Ga3 Sn3 Y2 in Pmmm by r2SCAN → E_above_hull 89 meV per atom, cohesive energy 3.78 eV atom⁻¹, total DOS at the Fermi energy 0.42 per eV per atom, γ_band 7.84 mJ/(mol K²), mass density 6.82 g/cc, formation energy E_f calculated with spin–orbit coupling (SOC) -0.467 eV atom⁻¹
B1 Pd1 Pt4 in C2/c by r2SCAN → E_above_hull 22 meV per atom, cohesive energy 5.66 eV atom⁻¹, total DOS at the Fermi energy 0.67 per eV per atom, γ_band 9.42 mJ/(mol K²), mass density 17.24 g/cc, formation energy E_f calculated with spin–orbit coupling (SOC) -0.133 eV atom⁻¹
Ag5 Ca2 Mg5 in Pmmm by r2SCAN → E_above_hull 46 meV per atom, cohesive energy 2.45 eV atom⁻¹, total DOS at the Fermi energy 0.46 per eV per atom, γ_band 13.0 mJ/(mol K²), mass density 4.60 g/cc
Al2 C3 N3 Zr8 in P3̄m1 by r2SCAN → E_above_hull 62 meV per atom, cohesive energy 6.85 eV atom⁻¹, total DOS at the Fermi energy 0.28 per eV per atom, γ_band 10.7 mJ/(mol K²), mass density 6.06 g/cc
La1 Mg2 Rh2 in I4/mmm by r2SCAN → E_above_hull 57 meV per atom, cohesive energy 4.17 eV atom⁻¹, total DOS at the Fermi energy 0.42 per eV per atom, γ_band 5.00 mJ/(mol K²), mass density 6.40 g/cc
As1 Pd6 Sr2 in C2/m by r2SCAN → E_above_hull 58 meV per atom, cohesive energy 4.06 eV atom⁻¹, total DOS at the Fermi energy 0.51 per eV per atom, γ_band 10.80 mJ/(mol K²), mass density 8.58 g/cc
Ag1 Zn1 in Cm by r2SCAN → E_above_hull 12 meV per atom, cohesive energy 2.21 eV atom⁻¹, total DOS at the Fermi energy 0.22 per eV per atom, γ_band 1.04 mJ/(mol K²), mass density 9.25 g/cc
Au1 C1 Ta1 Ti1 in R3m by r2SCAN → E_above_hull 101 meV per atom, cohesive energy 6.54 eV atom⁻¹, total DOS at the Fermi energy 0.25 per eV per atom, γ_band 2.36 mJ/(mol K²), mass density 12.69 g/cc, formation energy E_f calculated with spin–orbit coupling (SOC) -0.629 eV atom⁻¹
Sc5MgZr4 in P4/mmm by r2SCAN → E_above_hull 41 meV per atom, cohesive energy 4.44 eV atom⁻¹, total DOS at the Fermi energy 1.06 per eV per atom, γ_band 25.1 mJ/(mol K²), mass density 4.28 g/cc
Rb3Ag2HgBr9 in P-3m1 by r²SCAN+rVV10 → E_above_hull 22 meV per atom, cohesive energy 2.59 eV atom⁻¹, total DOS at the Fermi energy 0.22 per eV per atom, γ_band 8.0 mJ/(mol K²), mass density 4.93 g/cc, formation energy E_f calculated with spin–orbit coupling (SOC) -1.059 eV atom⁻¹
Cr1 K3 Np3 S8 in R3̄m by r²SCAN+rVV10 → E_above_hull 54 meV per atom, cohesive energy 4.77 eV atom⁻¹, total DOS at the Fermi energy 0.18 per eV per atom, γ_band 6.3 mJ/(mol K²), mass density 4.71 g/cc, formation energy E_f calculated with spin–orbit coupling (SOC) -1.693 eV atom⁻¹
Al1 Au2 La6 in Immm by r2SCAN → E_above_hull 66 meV per atom, cohesive energy 4.25 eV atom⁻¹, total DOS at the Fermi energy 1.15 per eV per atom, γ_band 24.30 mJ/(mol K²), mass density 7.28 g/cc, formation energy E_f calculated with spin–orbit coupling (SOC) -0.484 eV atom⁻¹
Bi4 La1 Y3 in Cmmm by r²SCAN+rVV10 → E_above_hull 11 meV per atom, cohesive energy 4.60 eV atom⁻¹, total DOS at the Fermi energy 0.11 per eV per atom, γ_band 2.08 mJ/(mol K²), mass density 7.94 g/cc, formation energy E_f calculated with spin–orbit coupling (SOC) -1.155 eV atom⁻¹
Ho2RhGe2 in C2/m by r2SCAN → E_above_hull 0.0 meV per atom, total DOS at the Fermi energy 0.39 per eV per atom, γ_band 4.55 mJ/(mol K²), mass density 9.51 g/cc
Eu1 In1 Pt2 Si1 in P4/nmm by r2SCAN → E_above_hull 0.0 meV per atom, cohesive energy 5.12 eV atom⁻¹, total DOS at the Fermi energy 0.73 per eV per atom, γ_band 8.60 mJ/(mol K²), mass density 11.42 g/cc, formation energy E_f calculated with spin–orbit coupling (SOC) -0.978 eV atom⁻¹
Ag2Zn in P-3m1 by r2SCAN → E_above_hull 31 meV per atom, cohesive energy 2.41 eV atom⁻¹, total DOS at the Fermi energy 0.28 per eV per atom, γ_band 1.95 mJ/(mol K²), mass density 9.57 g/cc
Al3 Hf2 Zr2 in P6/mmm by r2SCAN → E_above_hull 0.0 meV per atom, cohesive energy 5.47 eV atom⁻¹, total DOS at the Fermi energy 0.37 per eV per atom, γ_band 6.09 mJ/(mol K²), mass density 7.61 g/cc, formation energy E_f calculated with spin–orbit coupling (SOC) -0.490 eV atom⁻¹
Al2 Sn1 Zn2 in I4/mmm by r2SCAN → E_above_hull 135 meV per atom, cohesive energy 2.54 eV atom⁻¹, total DOS at the Fermi energy 0.38 per eV per atom, γ_band 4.50 mJ/(mol K²), mass density 5.44 g/cc, formation energy E_f calculated with spin–orbit coupling (SOC) 0.137 eV atom⁻¹
Sr2Zn3SnGe4 in P-4m2 by r2SCAN → E_above_hull 82 meV per atom, cohesive energy 3.00 eV atom⁻¹, total DOS at the Fermi energy 0.21 per eV per atom, γ_band 5.0 mJ/(mol K²), mass density 5.88 g/cc, formation energy E_f calculated with spin–orbit coupling (SOC) -0.325 eV atom⁻¹
Pd6ZnSi in I4/mmm by r2SCAN → E_above_hull 86 meV per atom, cohesive energy 4.24 eV atom⁻¹, total DOS at the Fermi energy 0.46 per eV per atom, γ_band 8.72 mJ/(mol K²), mass density 10.66 g/cc
Mn5 P2 Si1 in Immm by r2SCAN → E_above_hull 104 meV per atom, cohesive energy 3.84 eV atom⁻¹, total DOS at the Fermi energy 0.52 per eV per atom, γ_band 9.68 mJ/(mol K²), mass density 5.57 g/cc
Hf2MoPt in P4/mmm by r2SCAN → E_above_hull 9 meV per atom, cohesive energy 6.68 eV atom⁻¹, total DOS at the Fermi energy 0.62 per eV per atom, γ_band 5.84 mJ/(mol K²), mass density 14.93 g/cc, formation energy E_f calculated with spin–orbit coupling (SOC) -0.672 eV atom⁻¹
Y2Rh2Bi in P4/mbm by r2SCAN → E_above_hull 135 meV per atom, cohesive energy 5.06 eV atom⁻¹, total DOS at the Fermi energy 0.57 per eV per atom, γ_band 6.70 mJ/(mol K²), mass density 9.13 g/cc, formation energy E_f calculated with spin–orbit coupling (SOC) -0.755 eV atom⁻¹
Ir1 Mg4 Ru1 Sn2 in P6̄m2 by r2SCAN → E_above_hull 21 meV per atom, cohesive energy 3.66 eV atom⁻¹, total DOS at the Fermi energy 0.61 per eV per atom, γ_band 11.52 mJ/(mol K²), mass density 6.77 g/cc, formation energy E_f calculated with spin–orbit coupling (SOC) -0.305 eV atom⁻¹
As2 K1 Rb2 in C2/c by r²SCAN+rVV10 → E_above_hull 65 meV per atom, cohesive energy 2.22 eV atom⁻¹, total DOS at the Fermi energy 0.64 per eV per atom, γ_band 7.55 mJ/(mol K²), mass density 3.29 g/cc
Ba1 Rh3 Zn2 in P6/mmm by r2SCAN → E_above_hull 34 meV per atom, cohesive energy 3.90 eV atom⁻¹, total DOS at the Fermi energy 0.72 per eV per atom, γ_band 10.20 mJ/(mol K²), mass density 8.84 g/cc
Sb2 Sr1 in Cmm2 by r²SCAN+rVV10 → E_above_hull 18 meV per atom, cohesive energy 3.31 eV atom⁻¹, total DOS at the Fermi energy 0.21 per eV per atom, γ_band 1.50 mJ/(mol K²), mass density 5.79 g/cc, formation energy E_f calculated with spin–orbit coupling (SOC) -0.802 eV atom⁻¹
Ir1 Ru2 in Cmcm by r2SCAN → E_above_hull 0.0 meV per atom, cohesive energy 6.63 eV atom⁻¹, total DOS at the Fermi energy 0.78 per eV per atom, γ_band 5.52 mJ/(mol K²), mass density 15.91 g/cc, formation energy E_f calculated with spin–orbit coupling (SOC) -0.063 eV atom⁻¹
Ag7 Ga3 in C2/m by r2SCAN → E_above_hull 40 meV per atom, cohesive energy 2.83 eV atom⁻¹, total DOS at the Fermi energy 0.31 per eV per atom, γ_band 7.2 mJ/(mol K²), mass density 9.48 g/cc
Al2 Ni1 Zr1 in R3̄m by r2SCAN → E_above_hull 41 meV per atom, cohesive energy 5.02 eV atom⁻¹, total DOS at the Fermi energy 0.46 per eV per atom, γ_band 4.40 mJ/(mol K²), mass density 5.45 g/cc
Ca4Al3Ge in Pmm2 by r2SCAN → E_above_hull 80 meV per atom, cohesive energy 3.27 eV atom⁻¹, total DOS at the Fermi energy 0.57 per eV per atom, γ_band 10.88 mJ/(mol K²), mass density 2.37 g/cc
Al1 Pd1 Si2 Sr1 in I4̄m2 by r2SCAN → E_above_hull 9 meV per atom, cohesive energy 4.39 eV atom⁻¹, total DOS at the Fermi energy 0.24 per eV per atom, γ_band 2.80 mJ/(mol K²), mass density 4.94 g/cc